Calculations on Pd14CuAu (#38) with r²SCAN yield a net magnetic moment of 4.94 μB/formula unit.
With r²SCAN, we obtain for Zn3Ga2Se6 (#5) a net magnetic moment of 0.00 μB/formula unit.
With PBEsol, we obtain for K3NaCrCl6 (#166) (remark: another spin order may be lower) a net magnetic moment of 4.00 μB/formula unit.
Calculations on Dy2Pt9Ge3 (C2/c) with r²SCAN (remark: 4f moments left out) yield a net magnetic moment of 0.00 μB/formula unit.